DFT results

Crystal	Space group	Method	Tuned SR EXX fraction [%]	Mean-square spread of the Wannier orbital chosen for optimal tuning [Å²]
AgGaMg₂Te₄	I4̄2m	an optimally tuned hybrid (PBE-based)	36.8	2.97